First-principles data

formula & symmetry & functional & unit cell volume (16 atoms) [Å³] & volume per atom [Å³] \\
\hline
LiAuIn2 & Cmcm & r2SCAN & 345.8 & 21.61 \\